First-principles data

compound, space group, system, theory, remark, result
Zr4AlGe, I422, -, r²SCAN, -, bulk modulus 115 GPa
TiNiC, P-62m, -, r²SCAN, doubtful, ab-plane electron-phonon resistivity at 300 K 113.3 μΩ·cm; phonon-induced electrical resistivity in the c direction at 300 K 49.12 μΩ·cm; λ 0.203; electron mean free path λ (300 K) 7.558 nm
In3PO4, P63, "F on O's site, site 6c at 0.13 0.55 0.62", r2SCAN with HSE06 band edges, -, emission linewidth at 300 K for hole capture by the 0 charge state 0.35 eV
TiMo5, C2/m, -, HSE06, doubtful: it includes the strain energy of another functional's geometry, E_f -0.11 eV atom⁻¹